First-principles data

1. ZnCrPuO6 [P-31c]: DFT (r2SCAN) CBM effective mass 11.00 m₀
2. KC2N2Br [C2/m]: TASK CBM effective mass 2.35 m₀